Formula	Symmetry	Method	Remark	Magnetic moment [μB/atom]
CoSc7I12	#148	DFT (r2SCAN)	-	0.0
Ba2PN3	Cmcm	DFT (r2SCAN)	-	0.0
Sr4Al6O12Te	I-43m	DFT (r2SCAN)	-	0.0
LaYH4Cl2	#6	r2SCAN+rVV10	-	0.0
LiRhSi	#129	DFT (r2SCAN)	-	0.0
Ca2IrH6	#225	DFT-PBEsol	-	0.0
NdIrSi3H	#8	DFT (r2SCAN)	4f moments left out	0.0
RbNaHgCl4	#4	r2SCAN+rVV10	-	0.0